Calculated properties

r2SCAN+DMFT at 600 K with a fixed double counting gives Nb6NiRh (Pm-3) a magnetic-ion character at the poorer band edge in DMFT, set to 0 if gapless or if a wide band determines the gap of 0.00 % and an electronic heat capacity coefficient by DMFT of 12.16 mJ/(mol K²).

r2SCAN+rVV10 gives monoclinic As2 Bi1 La6 Sb3 (C2/m) an energy above the hull (EAH) of 23 meV atom⁻¹, a cohesive energy (E_coh) of 5.10 eV atom⁻¹, a DOS at the Fermi level of 0.07 per eV per atom, a bare electronic specific heat coefficient γ of 1.9 mJ/(mol K²), a density of 6.49 g/cm3 and an E_form (SOC) of -1.569 eV atom⁻¹.

PBEsol+DMFT predicts that orthorhombic As2 Mo1 Ta1 (Imm2) has a Sommerfeld parameter γ of 3.568 mJ/(mol K²).

r2SCAN meta-GGA predicts that monoclinic Ir1 Si1 Te1 (P2₁/c) has a vib. entropy (50 K) of 6.3 J/(mol K), a vib. entropy (100 K) of 25.2 J/(mol K), a vib. entropy (200 K) of 60.0 J/(mol K), a vib. entropy (298 K) of 85.8 J/(mol K), a vib. entropy (600 K) of 135.0 J/(mol K) and a vib. entropy (1000 K) of 172.5 J/(mol K).

r2SCAN meta-GGA predicts that tetragonal Au2 Rh1 Sc1 (I-4m2) has an energy above the hull (EAH) of 55 meV atom⁻¹, a cohesive energy (E_coh) of 4.75 eV atom⁻¹, a DOS at the Fermi level of 0.41 per eV per atom, a bare electronic specific heat coefficient γ of 3.88 mJ/(mol K²), a density of 13.44 g/cm3 and an E_form (SOC) of -0.688 eV atom⁻¹.

r2SCAN meta-GGA predicts that cubic Au1 Ba12 Pd6 (Im-3) has an energy above the hull (EAH) of 65 meV atom⁻¹, a cohesive energy (E_coh) of 3.20 eV atom⁻¹, a DOS at the Fermi level of 0.48 per eV per atom, a bare electronic specific heat coefficient γ of 21.5 mJ/(mol K²), a density of 5.53 g/cm3 and an E_form (SOC) of -0.433 eV atom⁻¹.

PBEsol+DMFT predicts that a (010)-oriented monoclinic Al5 Ti1 surface (C2/m) (8.5 Å thick film) has a Sommerfeld parameter γ of 6.948 mJ/(mol K²).

r2SCAN meta-GGA gives tetragonal In1 Pt2 Rh1 (I-4m2) an energy above the hull (EAH) of 78 meV atom⁻¹, a cohesive energy (E_coh) of 5.11 eV atom⁻¹, a DOS at the Fermi level of 1.00 per eV per atom, a bare electronic specific heat coefficient γ of 9.48 mJ/(mol K²), a density of 15.84 g/cm3 and an E_form (SOC) of -0.296 eV atom⁻¹.